DFT results

Mo2W2PdPt7 intermetallic [Pmm2] | r²SCAN | volume 15 Å³ per atom
tantalum cobalt silicide Ta5CoSi2 [I4/mcm] | r²SCAN | formation energy -0.4 eV per atom
potassium sodium plutonium oxide K2NaPuO5 [Immm] | r²SCAN | electron mass (along a) 1.9 m_e | electron mass (along b) 8.3 m_e
titanium ruthenium molybdenum nitride Ti2RuMoN4 [P-6m2] | PET-OMAD-S (machine-learned potential) | volume 10 Å³ per atom
orthorhombic red lead (100) with a cubic strontium zirconate (110) overlayer | r2SCAN+rVV10 with HSE06 band edges | valence offset (film less substrate) -1.19 eV | conduction offset (film less substrate) 1.92 eV
Nb6Ir7Al16 [Fm-3m] | r²SCAN | formation energy -0.8 eV per atom
R-3 CaPdF6(01-12) on I-42d CuGaS2(101) | r2SCAN+rVV10 | work of separation 0.680 J/m² | shortest distance across 1.88 Å | interface dipole 1.42 eV
C7H6N6O2 [P-1] | r2SCAN+rVV10 shifted to the HSE06 gap | refractive index at 589 nm (at 49° from c) 1.57 | refractive index at 589 nm (another way at 49° from c) 1.93 | refractive index at 589 nm (at 29° from b) 2.22
tetragonal Aurivillius-phase BaBi4Ti4O15 | r²SCAN | distance to the next valence band 0.00 eV
Mn2As [P4/nmm], As 3d core level, reference: arsenic, in space group 166 | r²SCAN | binding energy from the Fermi level 40.96 eV | binding energy shift -0.74 eV | initial state part of the shift -0.69 eV | screening part of the shift -0.05 eV
TbAgSn [P63mc] | r²SCAN | plasma energy 1.9 eV | root mean square Fermi speed 0.51 ×10⁶ m/s | coupling weighted logarithmic mean phonon energy 11 meV | coupling weighted root mean square phonon energy 13 meV | lambda times mean square phonon energy 14 meV² | phonon energy below which half of lambda lies 11 meV
Nb2IrAl3 intermetallic [P6_3/mmc] | r²SCAN | elastic constant (C11) 317 GPa | elastic constant (C12) 102 GPa | elastic constant (C13) 128 GPa | elastic constant (C33) 329 GPa | elastic constant (C44) 116 GPa
cubic BaSnO3 [Pm-3m], N on O's site | r2SCAN with HSE06 band edges | unpaired electrons (charge +1) 2 | unpaired electrons (charge 0) 1 | unpaired electrons (charge -1) 0.00
Zr3PtAu2Al3 [P-62m] | r²SCAN | volume 18 Å³ per atom
MoRu3 intermetallic [P-6m2] | r²SCAN | zero point swelling 0.28 % of volume | volume at 300 K 14.12 Å³/atom | density at 300 K 11.73 g/cm³ | static bulk modulus 313 GPa | bulk modulus at 0 K 309 GPa | bulk modulus at 300 K 304 GPa
monoclinic HZO (001) [ferroelectric hafnia (100)] with an orthorhombic Sr3GeO (010) overlayer | r2SCAN+rVV10 with HSE06 band edges | valence offset (film less substrate) 5.26 eV | conduction offset (film less substrate) 0.19 eV